{"compound": "hexagonal YSH", "space_group": "P-6m2", "method": "DFT (PBEsol)", "cell volume V (Z = 1) [Å³]": 43.58, "volume per atom [Å³]": 14.53}
{"compound": "L12 titanium trialuminide", "method": "DFT (PBEsol)", "cell volume V [Å³]": 61.76, "number of formula units Z": 1}
{"compound": "KLiGeF6", "space_group": "P312", "method": "r2SCAN meta-GGA", "cell volume V [Å³]": 128.9, "number of formula units Z": 1, "volume per atom [Å³]": 14.32}
{"compound": "FePt5", "space_group": "P4/mmm", "method": "DFT (PBEsol)", "cell volume V [Å³]": 86.96, "number of atoms in the cell": 6}